Computed values

With r2SCAN, we obtain for CoGeHo (Pnma) a net moment without 4f moments of 0.00 μB per formula unit. With r²SCAN+U, we obtain for Ba2MoO6Tm (I4/mmm) a net moment without 4f moments of 0.00 μB per formula unit. With r2SCAN, we obtain for HoMnSi (Pnma) a net moment without 4f moments of 0.00 μB per formula unit. Calculations on H3NiO7STb (Pnma) with r²SCAN+U yield a net moment without 4f moments of 0.00 μB per formula unit. Calculations on HoMn12 (I-4m2) with r2SCAN yield a net moment without 4f moments of 0.00 μB per formula unit.